DFT results

Calculations on BaAu2F12 (P-4m2) with r2SCAN and r2SCAN+rVV10 yield an ε∞ of 2.47, an index of refraction (n) of 1.57, a double refraction of 0.002, a normal-incidence reflectivity from ε∞ of 0.050, an electronic polarisability of 19.8 Å³ per formula unit and a highest polar LO phonon frequency of 672 cm-1.

With r²SCAN, we obtain for BaCa6O(AsO4)4 (R-3m) (remark: has imaginary modes) an ε∞ of 3.11, an index of refraction (n) of 1.76, a double refraction of 0.006, a normal-incidence reflectivity from ε∞ of 0.076, an electronic polarisability of 38.8 Å³ per formula unit and a highest polar LO phonon frequency of 920 cm-1.

Calculations on P2-NaCoO2 (P6_3/mmc) with HSE yield an ε∞ of 4.51, an index of refraction (n) of 2.12, a double refraction of 0.533, a normal-incidence reflectivity from ε∞ of 0.129 and an electronic polarisability of 4.81 Å³ per formula unit.

With HSE, we obtain for Ba2CoTeO6 (Fm-3m) an ε∞ of 4.06, an index of refraction (n) of 2.01, a double refraction of 0.000, a normal-incidence reflectivity from ε∞ of 0.113 and an electronic polarisability of 16.3 Å³ per formula unit.

Calculations on Cu2InGaO4 (P-3m1) with r²SCAN yield an ε∞ of 5.23, an ionic part of the relative permittivity of 4.32, an index of refraction (n) of 2.29, a double refraction of 0.244, a normal-incidence reflectivity from ε∞ of 0.153 and an electronic polarisability of 13.7 Å³ per formula unit.

Calculations on AgZr2(PO4)3 (R-3c) with r²SCAN yield an ε∞ of 3.03, an ionic part of the relative permittivity of 10.4, an index of refraction (n) of 1.74, a double refraction of 0.039, a normal-incidence reflectivity from ε∞ of 0.073 and an electronic polarisability of 25.0 Å³ per formula unit.

With r²SCAN, we obtain for BaSc2(SeO3)4 (P-1) an ε∞ of 3.34, an ionic part of the relative permittivity of 9.68, an index of refraction (n) of 1.83, a double refraction of 0.134, a normal-incidence reflectivity from ε∞ of 0.085 and an electronic polarisability of 31.5 Å³ per formula unit.

With HSE, we obtain for La3CdAlS7 (P63) an ε∞ of 6.07, an index of refraction (n) of 2.46, a double refraction of 0.005, a normal-incidence reflectivity from ε∞ of 0.178 and an electronic polarisability of 42.4 Å³ per formula unit.

Calculations on CaAg2TiS4 (I-42m) with HSE yield an ε∞ of 5.73, an index of refraction (n) of 2.39, a double refraction of 0.077, a normal-incidence reflectivity from ε∞ of 0.169 and an electronic polarisability of 28.4 Å³ per formula unit.

With r²SCAN, we obtain for Ba2CdB6O12 (R-3) an ε∞ of 2.88, an ionic part of the relative permittivity of 4.51, an index of refraction (n) of 1.70, a double refraction of 0.119, a normal-incidence reflectivity from ε∞ of 0.067 and an electronic polarisability of 23.5 Å³ per formula unit.

Calculations on CaTiW(PO4)3 (Cc) with HSE yield an ε∞ of 3.02, an index of refraction (n) of 1.74, a double refraction of 0.054, a normal-incidence reflectivity from ε∞ of 0.073 and an electronic polarisability of 23.1 Å³ per formula unit.

With HSE, we obtain for CdZnGe2As4 (I-4) an ε∞ of 12.5, an index of refraction (n) of 3.54, a double refraction of 0.075, a normal-incidence reflectivity from ε∞ of 0.313 and an electronic polarisability of 36.2 Å³ per formula unit.

Calculations on SrZnF5 (C2/c) with HSE yield an ε∞ of 2.98, an index of refraction (n) of 1.73, a double refraction of 0.307, a normal-incidence reflectivity from ε∞ of 0.071 and an electronic polarisability of 10.5 Å³ per formula unit.

In experiments on ZnWO4 (P2/c), the refractive index is 2.19 (single crystal, at 633 nm). Calculations on wolframite-type ZnWO4 with r²SCAN yield an ε∞ of 4.90, an ionic part of the relative permittivity of 12.9, an index of refraction (n) of 2.21, a double refraction of 0.160, a normal-incidence reflectivity from ε∞ of 0.143 and an electronic polarisability of 8.87 Å³ per formula unit.

Calculations on Ho2MgGeO6 (P21/c) with HSE yield an ε∞ of 3.75, a frequency of the lowest-lying optic mode at the zone centre of 89 cm-1 and a highest optical phonon frequency for q → 0 including the nonanalytic term of 705 cm-1.

Calculations on Mn3CrO8 (P6_3mc) with r2SCAN+U and HSE06 yield an ε∞ of 7.37, an ionic part of the relative permittivity of 12.3, an index of refraction (n) of 2.72, a double refraction of 0.283, a normal-incidence reflectivity from ε∞ of 0.213 and an electronic polarisability of 19.7 Å³ per formula unit.

With HSE, we obtain for AgIn2PSe2 (I-4m2) an ε∞ of 7.79, an index of refraction (n) of 2.79, a double refraction of 0.017, a normal-incidence reflectivity from ε∞ of 0.223 and an electronic polarisability of 26.7 Å³ per formula unit.

Calculations on Ba3CaRuO6 (R-3c) with r2SCAN and HSE06 (remark: has imaginary modes) yield an ε∞ of 4.31, an index of refraction (n) of 2.08, a double refraction of 0.033, a normal-incidence reflectivity from ε∞ of 0.122, an electronic polarisability of 22.3 Å³ per formula unit and a highest polar LO phonon frequency of 589 cm-1.

With r2SCAN+rVV10 and HSE06, we obtain for OsCl4 (Cmmm) an ε∞ of 4.37, an ionic part of the relative permittivity of 1.17, an index of refraction (n) of 2.09, a double refraction of 0.458, a normal-incidence reflectivity from ε∞ of 0.124 and an electronic polarisability of 14.7 Å³ per formula unit.

Calculations on CaMg5Bi4 (P-3m1) with r2SCAN and r2SCAN+rVV10 yield an ε∞ of 12.5, an ionic part of the relative permittivity of 10.2, an index of refraction (n) of 3.54, a double refraction of 0.157, a normal-incidence reflectivity from ε∞ of 0.313 and an electronic polarisability of 54.3 Å³ per formula unit.

With r2SCAN and r2SCAN+rVV10, we obtain for BaSeS2 (P-421m) an ε∞ of 6.30, an ionic part of the relative permittivity of 5.79, an index of refraction (n) of 2.51, a double refraction of 0.066, a normal-incidence reflectivity from ε∞ of 0.185 and an electronic polarisability of 15.5 Å³ per formula unit.

With HSE, we obtain for HfZrO4 (I4_1/a) an ε∞ of 4.52, an index of refraction (n) of 2.13, a double refraction of 0.099, a normal-incidence reflectivity from ε∞ of 0.130 and an electronic polarisability of 8.66 Å³ per formula unit.

With PBEsol+U, we obtain for Ni3Cr2O8 (C222_1) an ε∞ of 8.61, an ionic part of the relative permittivity of 5.80, an index of refraction (n) of 2.93, a double refraction of 0.224, a normal-incidence reflectivity from ε∞ of 0.242 and an electronic polarisability of 23.4 Å³ per formula unit.

With r²SCAN, we obtain for Na3ReO5 (P3_121) an ε∞ of 3.00, an ionic part of the relative permittivity of 7.20, an index of refraction (n) of 1.73, a double refraction of 0.013, a normal-incidence reflectivity from ε∞ of 0.072 and an electronic polarisability of 11.3 Å³ per formula unit.

Experimentally, Sr5(PO4)3Cl (P63/m) has a refractive index of 1.655 (hexagonal, at 589 nm, along c). Calculations on Sr5(PO4)3Cl (P63/m) with r²SCAN yield an ε∞ of 2.83, an ionic part of the relative permittivity of 6.64, an index of refraction (n) of 1.68, a double refraction of 0.003, a normal-incidence reflectivity from ε∞ of 0.065 and an electronic polarisability of 27.6 Å³ per formula unit.

With r2SCAN and HSE06, we obtain for Sr2ZnIrO6 (P-1) an ε∞ of 5.59, an ionic part of the relative permittivity of 17.8, an index of refraction (n) of 2.36, a double refraction of 0.020, a normal-incidence reflectivity from ε∞ of 0.164 and an electronic polarisability of 17.8 Å³ per formula unit.

In the lab, PbO (litharge, P4/nmm) shows a refractive index of 2.61 (average index). In the lab, PbO (phase not stated) shows a size of the birefringence of 0.13. With r2SCAN and r2SCAN+rVV10, we obtain for PbO (Pnma) an ε∞ of 6.65, an ionic part of the relative permittivity of 28.1, an index of refraction (n) of 2.58, a double refraction of 0.234, a normal-incidence reflectivity from ε∞ of 0.195 and an electronic polarisability of 5.86 Å³ per formula unit.

Calculations on SrSc2Se4 (Cmcm) with HSE yield an ε∞ of 7.13, an index of refraction (n) of 2.67, a double refraction of 0.068, a normal-incidence reflectivity from ε∞ of 0.207 and an electronic polarisability of 27.5 Å³ per formula unit.

With HSE, we obtain for Sr3Al2As4 (C2/c) an ε∞ of 7.88, an index of refraction (n) of 2.81, a double refraction of 0.137, a normal-incidence reflectivity from ε∞ of 0.225 and an electronic polarisability of 39.9 Å³ per formula unit.

With HSE, we obtain for Pb2PdBr6 (P2_1/c) an ε∞ of 5.64, an index of refraction (n) of 2.38, a double refraction of 0.111, a normal-incidence reflectivity from ε∞ of 0.166 and an electronic polarisability of 37.9 Å³ per formula unit.

With HSE, we obtain for MgCdS2 (I-42d) an ε∞ of 4.38, an index of refraction (n) of 2.09, a double refraction of 0.001, a normal-incidence reflectivity from ε∞ of 0.125 and an electronic polarisability of 12.1 Å³ per formula unit.

Calculations on orthorhombic SnF2 with HSE yield an ε∞ of 3.14, an index of refraction (n) of 1.77, a double refraction of 0.020, a normal-incidence reflectivity from ε∞ of 0.077 and an electronic polarisability of 5.44 Å³ per formula unit.